Simulation summary

Task: estimate the SevenNet-0 (machine-learned potential) result for C54 titanium digermanide.
Answer: volume of the conventional unit cell 387.8 Å³ and number of atoms in the cell 24

Task: estimate the revTPSS result for LaAlGe (lanthanum aluminum germanide) [I4$_1$md, #109].
Answer: volume of the conventional unit cell (Z = 4) 276.3 Å³

Task: estimate the DFT (r2SCAN) result for In$_5$Ga$_3$P$_3$Sb$_5$ [Pm, #6].
Answer: volume of the conventional unit cell 466.0 Å³ and number of formula units Z 1

Task: estimate the GFN1-xTB (tight binding) result for Ga$_7$P$_3$As$_2$Sb$_2$ [R3m, #160].
Answer: volume of the conventional unit cell (hexagonal axes) 1037 Å³ and number of atoms in the cell 42

Q: What does DFT (r2SCAN) give for LaYZn2Ga2 [P-3m1]?
A: The conventional cell volume (Z = 1) is 130.0 Å³.

Task: estimate the PW91 result for rock-salt hafnium carbide.
Answer: conventional cell volume (8 atoms) 100.7 Å³

Q: What does DFT (r2SCAN) give for Mn$_3$Fe$_8$AlS$_{16}$ [P2/m, #10]?
A: The conventional cell volume is 498.4 Å³ and the number of atoms in the cell is 28.

Q: What does DFT (PBEsol) give for C40 tantalum disilicide [P6$_2$22, #180]?
A: The unit cell volume is 128.6 Å³ and the number of formula units Z is 3.